Computed values

Within r2SCAN-L, lanthanum disilicide (#191) is found to have a formation energy per atom of -0.62 eV/atom. When LaSi2 (I41/amd) is measured, the formation enthalpy is -44.4 kcal/mol, or -0.642 eV/atom (298 K). Within r2SCAN with HSE06 band edges, N on O's site in SmBO3 (P-1) (site 2i at 0.38 0.83 0.8) is found to have an E_ZPL (electron capture, initial charge 0) of 4.56 eV, a structural relaxation energy after a defect of charge 0 captures an electron of 1.27 eV, an avg. phonon energy (e⁻ capture at q = 0) of 73 meV, a HR factor S, lower limit (e⁻ capture, charge state 0) of 17.3, a classical barrier height E_b for radiationless electron capture at defect charge 0 of 2.12 eV and an emission peak energy for radiative electron capture in charge state 0 of 3.29 eV. Ga5Mn2 (#127) (at a temperature of 600 K) was studied in r2SCAN (remark: metallic, and in good metals electrons carry most of the heat; by PBEsol, their part is 21 W/(m K) at 300 K; the lattice part leaves out scattering by electrons, so may be too high), where its lattice contribution to the thermal conductivity parallel to a equals 1.7 W m-1 K-1, its b-axis lattice thermal conductivity equals 1.7 W m-1 K-1 and its lattice thermal conductivity along [001] equals 4.1 W m-1 K-1. Be3ZnSe4 (#215) was studied in r2SCAN, where its average on-site IFC (Zn) equals 129 N/m, its average on-site IFC (Be) equals 112 N/m and its average on-site IFC (Se) equals 162 N/m.